First-principles data

Formula, Symmetry, System, Theory, Remark, Result
gallium nitride, -, nearest-neighbor Ca_Ga–Ge_Ga pair, HSE06, -, (+/0) charge transition level above the VBM 0.17 eV; (+/0) charge transition level below the CBM 3.03 eV
HfO2, Pca21, F on O's site next to a vacancy of O, PBE0, -, (3+/2+) charge transition level above the VBM 4.00 eV; (2+/+) charge transition level above the VBM 4.12 eV; (+/0) charge transition level above the VBM 5.48 eV; (0/-) charge transition level above the VBM 5.69 eV; (-/3-) charge transition level above the VBM 5.72 eV
Rb2Bi2(SeO3)3F2, Cm, interstitial O, HSE06, -, (+/0) charge transition level above the VBM 0.89 eV; (+/0) charge transition level below the CBM 3.64 eV; (0/2-) charge transition level above the VBM 1.67 eV; (0/2-) charge transition level below the CBM 2.86 eV
h-boron nitride, P6_3/mmc, nearest-neighbor N_B–Va_B pair, r²SCAN, -, (+/0) charge transition level above the VBM 1.08 eV; (0/-) charge transition level above the VBM 2.86 eV; (-/2-) charge transition level above the VBM 3.55 eV
Ba2Ti4O9F2, C2/m, "F_O, site multiplicity 4, Wyckoff letter i, coordinates 0.12, 0, 0.35", r²SCAN with HSE06 band edges, further charges may be stable, (+/0) charge transition level above the VBM 3.54 eV; (+/0) charge transition level below the CBM 0.58 eV
AgBi2Se3Cl, P2_1/m, Se_i, r²SCAN+rVV10 with HSE06 band edges, further charges may be stable, (2+/0) charge transition level above the VBM 0.32 eV; (2+/0) charge transition level below the CBM 0.79 eV
AgHg2GaS4, I-42m, Hg_Ag, r²SCAN with HSE06 band edges, -, (+/0) charge transition level above the VBM 1.18 eV; (+/0) charge transition level below the CBM 0.01 eV
Mg3CdTe4, P-43m, interstitial H, DD-RSH-CAM, -, (+/-) charge transition level above the VBM 1.75 eV; (+/-) charge transition level below the CBM 1.59 eV
Ba3Sr4O7, Immm, "Er_Sr, site multiplicity 4, Wyckoff letter i, coordinates 0, 0, 0.43", HSE06, 4f levels left out, (+/0) charge transition level above the VBM 3.86 eV; (+/0) charge transition level below the CBM 0.00 eV
AuGaS2, Cc, Mg_Ga, HSE06, -, (0/-) charge transition level above the VBM 0.07 eV; (0/-) charge transition level below the CBM 2.07 eV